Simulation summary

HfTi3CN2 [P1] (-2.4% uniaxial strain along [100]) was studied in r²SCAN, where its lattice parameter a equals 5.739 Å, its lattice parameter b equals 5.954 Å, its lattice parameter c equals 6.121 Å, its mass density equals 7.448 g/cc, its average distance from each atom to its closest neighbor equals 2.088 Å and its shortest C–neighbor distance in the first coordination shell equals 2.081 Å.